First-principles data

r2SCAN meta-GGA gives SrYPt$_{2}$As$_{2}$ (P6$_{3}$/mmc) a hull distance of 0.0 meV atom⁻¹, a cohesive energy (E$_{coh}$) of 5.12 eV per atom, a density of states at the Fermi level of 0.30 per eV per atom, an unrenormalized Sommerfeld coefficient γ$_{0}$ of 4.26 mJ/(mol K²), a theoretical density of 9.01 g/cm3 and an E$_{form}$ (SOC) of -1.263 eV per atom.
r2SCAN meta-GGA gives NbCoRu (C2/m) a hull distance of 104 meV atom⁻¹, a cohesive energy (E$_{coh}$) of 5.92 eV per atom, a density of states at the Fermi level of 0.69 per eV per atom, an unrenormalized Sommerfeld coefficient γ$_{0}$ of 4.86 mJ/(mol K²) and a theoretical density of 9.98 g/cm3.
r2SCAN meta-GGA gives TaCrMn (Imma) a hull distance of 90 meV atom⁻¹, a cohesive energy (E$_{coh}$) of 4.89 eV per atom, a density of states at the Fermi level of 1.00 per eV per atom, an unrenormalized Sommerfeld coefficient γ$_{0}$ of 7.05 mJ/(mol K²), a theoretical density of 11.64 g/cm3 and an E$_{form}$ (SOC) of -0.002 eV per atom.
r2SCAN meta-GGA gives La$_{2}$Y$_{2}$Rh$_{3}$ (I2$_{1}$3) a hull distance of 10 meV atom⁻¹, a cohesive energy (E$_{coh}$) of 5.39 eV per atom, a density of states at the Fermi level of 0.55 per eV per atom, an unrenormalized Sommerfeld coefficient γ$_{0}$ of 9.10 mJ/(mol K²) and a theoretical density of 7.46 g/cm3.